Simulation summary

CsSb4F13 in I-4, no. 82 was studied in r²SCAN shifted to the HSE06 gap, where its absorption threshold for vertical transitions at α = 1 μm⁻¹ equals 6.31 eV, its calculated blueshift of the absorption onset from the bandgap equals 0.27 eV, its absorption threshold for vertical transitions at α = 10 μm⁻¹ equals 6.52 eV, its 589 nm absorption coefficient due to k-conserving transitions equals 0.00 per μm and its limiting efficiency of a 0.5-micrometre-thick solar cell based on the direct absorption spectrum equals 0.0 %.
Y3O2F5 in Pnma, no. 62 was studied in DFT (r2SCAN), where its hole eff. mass (a direction) equals 0.94 m_e and its hole mass parallel to the c-axis equals 25 m_e.
Within DFT (r2SCAN), the (201) surface of HgGa2O4 in C2/m is found to have a surface formation energy of 0.7 J m⁻².
VMoSi in Ima2, no. 46 was studied in hybrid DFT (HSE06), where its calculated E_gap equals 0.0 eV.
Within DFT (r2SCAN), a Sc3RuC4(0 0 1) slab in C2/m, no. 12 (outermost layer half a plane of Sc, subsurface Sc, 2 C and Ru) is found to have a surface formation energy of 2.2 J m⁻².
Within DFT (r2SCAN), V4C2AsS in P-6m2, no. 187 is found to have an As 4p orbital occupancy per atom of 3.6, an occupied As 4p band center relative to the Fermi level of -4.26 eV, a S 3p orbital occupancy per atom of 4.6 and an occupied S 3p band center relative to the Fermi level of -5.77 eV.
KLaYMnO5 in Imm2, no. 44 was studied in r²SCAN+rVV10, where its total magnetic moment per atom equals 0.4 μ_B/atom.
Within DFT (r2SCAN), Hf3Sn in P63/mmc, no. 194 is found to have a nearest-neighbour spacing d(Hf–Hf) of 3.11 Å and a shortest Hf–Sn bond length of 3.12 Å.
V3Te4Se2 in C2/m, no. 12 was studied in r²SCAN+rVV10, where its Fermi-level DOS projected onto V 3d orbitals (per eV per V atom) equals 0.52, its Fermi-level DOS projected onto Te 5s orbitals (per eV per Te atom) equals 0.010, its Fermi-level DOS projected onto Te 5p orbitals (per eV per Te atom) equals 0.30 and its Fermi-level DOS projected onto Se 4p orbitals (per eV per Se atom) equals 0.11.
Within HSE06+SOC, electrons in Al5C3N in P63mc is found to have a 300 K Seebeck coefficient when doped to 1e+18 carriers per cubic centimeter of -478 μV/K, a 300 K Seebeck coefficient when doped to 1e+19 carriers per cubic centimeter of -283 μV/K, a 300 K Seebeck coefficient when doped to 1e+20 carriers per cubic centimeter of -116 μV/K and a 300 K Seebeck coefficient when doped to 1e+21 carriers per cubic centimeter of -26 μV/K.
Within r²SCAN+D3(BJ), Hf_Ca in CaWO4 (calcium tungstate) in C2/c, no. 15 (1 in 4) (remark: doubtful) is found to have a substitution energy of 2.0 eV.
Within DFT (r2SCAN), Co3N (tricobalt nitride) in P6322, no. 182 (at 300 K) is found to have a third-order force as a percentage of the second-order force for classical thermal displacements of 23, a percentage of the inverse lifetime of heat-carrying phonons due to four-phonon collisions of 13 and a wave-like tunneling share of κ_L in percent of 1.
InOBr (indium oxybromide) in Pmmn, no. 59 was studied in r²SCAN+rVV10, where its vibrational Helmholtz free energy at 50 K equals 42 meV/atom, its vibrational Helmholtz free energy at 100 K equals 38 meV/atom, its vibrational Helmholtz free energy at 200 K equals 20 meV/atom, its vibrational Helmholtz free energy at 298 K equals -7 meV/atom, its vibrational Helmholtz free energy at 600 K equals -132 meV/atom and its vibrational Helmholtz free energy at 1000 K equals -355 meV/atom.
Within r²SCAN+rVV10, ZnSb2 in P21/c, no. 14 is found to have an energy above hull (E_hull) of 0.0 meV/atom, a cohesive energy E_c of 2.48 eV/atom, a calculated density of 5.61 g/cm^3 and a formation energy with SOC of -0.055 eV/atom.
Within GLLB-SC, Te2SeSO8 in Cm, no. 8 (-2.4% uniaxial strain along [100], other dimensions held) is found to have a calculated E_gap of 4.9 eV.
Within r²SCAN+rVV10, C16H6O10Ti2 in I4122 (at 300 K) is found to have a lattice thermal conductivity κ_L of an individual 100 nm crystallite along the a axis of 0.61 W/(m K) and a lattice contribution to the thermal conductivity along b within one grain of size 100 nm of 0.61 W/(m K).
Within DFT (LDA), CdAt2 in R-3m is found to have a direction-averaged hole mass m_h (harmonic mean) of 0.705 m_e, a Hill shear modulus of 9.22 GPa, a Hill-averaged Young's modulus of 23.94 GPa, an elastic constant C11 of 44.91 GPa and an elastic constant C12 of 17.00 GPa.
Within HISS, a Sn3Ge4C(11-20) slab in P3m1, no. 156 (4.0 Å film) is found to have a calculated E_gap of 0.0 eV.
Within r²SCAN+rVV10, orthorhombic silicon disulfide (at 300 K) is found to have a median group velocity of heat-carrying phonons along the direction of lowest thermal conductivity of 1.4 km s⁻¹ and a τ_median of heat carriers along the axis of smallest κ of 5.3 ps.
Bi2CuSnSe5 in Cmc21, no. 36 was studied in r²SCAN+rVV10, where its electric field gradient (EFG) V_zz at copper nuclei equals 1.87 ×10²¹ V/m², its quadrupole asymmetry parameter for copper equals 0.37, its magnitude of the Cu quadrupole coupling constant equals 9.96 MHz, its highest ν_NQR(Cu) equals 5.09 MHz, its electric field gradient (EFG) V_zz at tin nuclei equals 3.65 ×10²¹ V/m² and its quadrupole asymmetry parameter for tin equals 0.23.
Cr3Rh4 in I4/mmm was studied in DFT (PBEsol), where its cell volume per atom equals 13 Å^3/atom.
VRuCoSi3 in R3m (+2% biaxial strain in the (0001) plane) was studied in AM05, where its density of states within about 0.2 eV of the Fermi energy equals 0.879 states/eV per atom.
Within DFT (r2SCAN), Hf3NiRh2Al3 in P-62m is found to have an Al 3p orbital occupancy per atom of 2.4 and an occupied Al 3p band center relative to the Fermi level of -3.12 eV.
LaZrSe3 in Cmcm, no. 63 was studied in r²SCAN+rVV10, where its electric field gradient (EFG) V_zz at lanthanum nuclei equals -5.56 ×10²¹ V/m², its quadrupole asymmetry parameter for lanthanum equals 0.27, its magnitude of the La quadrupole coupling constant equals 27.7 MHz, its highest ν_NQR(La) equals 5.89 MHz, its electric field gradient (EFG) V_zz at zirconium nuclei equals -3.32 ×10²¹ V/m² and its quadrupole asymmetry parameter for zirconium equals 0.42.
Within DFT (r2SCAN), Hg4MnSe2Te3 in Imm2, no. 44 (remark: not the ground state; without LO-TO splitting) is found to have a top zone-centre optical mode of 191 cm-1.
Rh3PdB2 in C2/m was studied in DFT (r2SCAN), where its ε″ (interband, 3 eV) equals 11 and its ε″ (interband, 5 eV) equals 8.5.
Within DFT (PBEsol), InAl2BSb4 in Amm2 is found to have an aggregate shear-wave velocity V_S of 2.403 km s⁻¹ and a Θ_D (elastic) of 264.1 K.
Sb3Te2S8 in C2/m was studied in r²SCAN+rVV10, where its Sb 5s orbital occupancy per atom equals 1.9, its occupied Sb 5s band center relative to the Fermi level equals -9.04 eV, its Sb 5p orbital occupancy per atom equals 2.4, its Te 5s orbital occupancy per atom equals 1.9, its occupied Te 5s band center relative to the Fermi level equals -12.56 eV and its Te 5p orbital occupancy per atom equals 3.2.
Within HSE06+BSE, Ac2NOCl in P3m1, no. 156 is found to have a lowest direct exciton binding energy of 0.534 eV and a real part of the complex refractive index at 589 nm with excitonic effects of 2.337.
In2GaAlSe4 in C2 (+1.5% biaxial strain in the (001) plane) was studied in DFT (r2SCAN), where its strain-induced change in total energy equals 1.398 meV/atom and its average in-plane stress (tensile positive) equals 0.467 GPa.
La2Ir5P2 in P4/mmm, no. 123 was studied in DFT (r2SCAN), where its formation energy per atom equals -0.8 eV/atom.
Sb_Ge in rhombohedral germanium telluride (in the growth that favours it most) was studied in r²SCAN+rVV10 with HSE06 band edges (remark: further charges may be stable), where its energy of formation for net charge +1 with the electron chemical potential at the VBM equals 0.32 eV and its energy of formation for net charge 0 with the electron chemical potential at the VBM equals 1.05 eV.